Calculated properties

At the DFT-HSE06 level, interstitial Sb in InAl4Sb5 [Imm2] (remark: further charges may be stable) shows a transition level above valence band (+1/-1) of 0.79 eV and a transition level below conduction band (+1/-1) of 0.81 eV.
At the r²SCAN with HSE06 band edges level, O on F's site in SrZrF6 [Cmme] (site 8m at 0 0.08 0.15) shows a transition level above valence band (0/-1) of 3.52 eV and a transition level below conduction band (0/-1) of 5.20 eV.
According to DFT-HSE06, fluorine substituting for oxygen in PdSeO3 [P2_1/m, no. 11] (crystallographic site 4f, (x, y, z) = (0.3, 0.54, 0.29)) has a transition level above valence band (+1/0) of 1.24 eV, a transition level below conduction band (+1/0) of 1.60 eV, a transition level above valence band (0/-1) of 1.51 eV and a transition level below conduction band (0/-1) of 1.34 eV.
According to DFT-HSE06, interstitial copper in α-MoO3 [Pnma, no. 62] (remark: further charges may be stable) has a transition level above valence band (+3/+2) of 0.00 eV, a transition level below conduction band (+3/+2) of 3.54 eV, a transition level above valence band (+2/+1) of 2.23 eV and a transition level below conduction band (+2/+1) of 1.32 eV.
At the DFT-HSE06 level, fluorine substituting for tellurium paired with a cadmium vacancy in zinc-blende CdTe [F-43m, no. 216] shows a transition level above valence band (+1/-1) of 0.34 eV and a transition level below conduction band (+1/-1) of 1.18 eV.
According to DFT-HSE06, sulfur substituting for oxygen in RbMoO3(IO3) [Pna2_1, no. 33] (Wyckoff position 4a (0.22, 0.39, 0.68)) (remark: further charges may be stable) has a transition level above valence band (+4/0) of 1.96 eV and a transition level below conduction band (+4/0) of 1.79 eV.
According to DFT-HSE06, selenium substituting for hafnium in a-Hf33.33O66.67 (at.%) (average over sites) (remark: this method failed its lab check; a learned potential made the glass) has a transition level above valence band (+2/0) of 1.59 eV and a transition level below conduction band (+2/0) of 4.07 eV.
According to DFT-HSE06, nickel substituting for calcium in α-CaSiN2 (Wyckoff 8c, x = 0.24, y = 0.51, z = 0.57) has a transition level above valence band (0/-1) of 2.07 eV, a transition level below conduction band (0/-1) of 2.67 eV, a transition level above valence band (-1/-2) of 3.41 eV and a transition level below conduction band (-1/-2) of 1.34 eV.
At the DFT-HSE06 level, interstitial hydrogen in Li2PdO2 [Immm, no. 71] shows a transition level above valence band (+1/0) of 1.90 eV, a transition level below conduction band (+1/0) of 1.30 eV, a transition level above valence band (0/-1) of 2.44 eV and a transition level below conduction band (0/-1) of 0.76 eV.
According to r²SCAN with HSE06 band edges, Co on Ga's site in GaVO4 [C2/m] (remark: further charges may be stable) has a transition level above valence band (0/-1) of 2.47 eV and a transition level below conduction band (0/-1) of 1.24 eV.
According to DFT-HSE06, interstitial As in luzonite Ga3AlAs4 [P-43m] (remark: further charges may be stable) has a transition level above valence band (+1/-1) of 1.01 eV and a transition level below conduction band (+1/-1) of 0.65 eV.
According to r²SCAN with HSE06 band edges, F on S's site in Sc2SeS2 [Immm] has a transition level above valence band (+1/0) of 2.11 eV and a transition level below conduction band (+1/0) of 0.02 eV.
According to r²SCAN with HSE06 band edges, antimony substituting for tin in pabstite (BaSnSi3O9) has a transition level above valence band (+1/-1) of 4.36 eV and a transition level below conduction band (+1/-1) of 1.44 eV.
At the PBE0 level, calcium substituting for aluminum paired with yttrium substituting for aluminum in wurtzite AlN shows a transition level above valence band (+1/0) of 0.92 eV and a transition level above valence band (0/-1) of 1.45 eV.
At the r²SCAN with HSE06 band edges level, nitrogen substituting for oxygen in Y3IrO6 [R-3, no. 148] (Wyckoff site 18f, x = 0.03, y = 0.2, z = 0.89) (remark: further charges may be stable) shows a transition level above valence band (0/-1) of 0.94 eV and a transition level below conduction band (0/-1) of 2.91 eV.
According to DD-RSH-CAM, carbon substituting for arsenic in K2LiInAs2 [Cmce, no. 64] (on the 8e position, fractional coordinates 0.25, 0.4, 0.25) has a transition level above valence band (+1/0) of 0.46 eV, a transition level below conduction band (+1/0) of 1.26 eV, a transition level above valence band (0/-1) of 1.03 eV and a transition level below conduction band (0/-1) of 0.70 eV.
According to r²SCAN+rVV10 with HSE06 band edges, tin substituting for gallium in Ga2Te3 [Cc, no. 9] (Wyckoff position 4a (0.03, 0.25, 0.5)) has a transition level above valence band (+1/0) of 0.76 eV, a transition level below conduction band (+1/0) of 0.59 eV, a transition level above valence band (0/-1) of 0.82 eV and a transition level below conduction band (0/-1) of 0.53 eV.
At the DFT-HSE06 level, F on O's site in AgCu3O2 [R-3m] shows a transition level above valence band (+1/-1) of 1.23 eV and a transition level below conduction band (+1/-1) of 0.72 eV.
At the DD-RSH-CAM level, Mg on Y's site in YAG (Y3Al5O12) [Ia-3d] shows a transition level above valence band (0/-1) of 2.50 eV and a transition level below conduction band (0/-1) of 5.65 eV.
According to DFT-HSE06, aluminum substituting for silicon paired with interstitial copper in alpha-quartz SiO2 (remark: the host may rearrange around Al_Si–Cu_i(-2)) has a transition level above valence band (0/-2) of 6.79 eV and a transition level below conduction band (0/-2) of 0.99 eV.
At the r²SCAN+rVV10 with HSE06 band edges level, a silicon vacancy in SiS2 [P2_1/c, no. 14] (remark: further charges may be stable) shows a transition level above valence band (+2/0) of 0.80 eV, a transition level below conduction band (+2/0) of 3.28 eV, a transition level above valence band (0/-2) of 2.56 eV and a transition level below conduction band (0/-2) of 1.52 eV.
According to r²SCAN with HSE06 band edges, antisite calcium on the aluminum sublattice in CaAl2O4-II (on the 4e position, fractional coordinates 0.3, 0.1, 0.89) has a transition level above valence band (+1/-1) of 1.90 eV and a transition level below conduction band (+1/-1) of 4.36 eV.
At the DFT-HSE06 level, sulfur substituting for phosphorus paired with interstitial hydrogen in 3C-GaP shows a transition level above valence band (+2/0) of 0.62 eV and a transition level below conduction band (+2/0) of 1.62 eV.
According to DFT-HSE06, bismuth substituting for germanium in a-Ge33.33O66.67 (at.%) (average over sites) (remark: this method failed its lab check; a learned potential made the glass) has a transition level above valence band (+1/0) of 2.11 eV, a transition level below conduction band (+1/0) of 3.12 eV, a transition level above valence band (0/-1) of 2.53 eV, a transition level below conduction band (0/-1) of 2.70 eV, a transition level above valence band (+1/-1) of 2.32 eV and a transition level below conduction band (+1/-1) of 2.91 eV.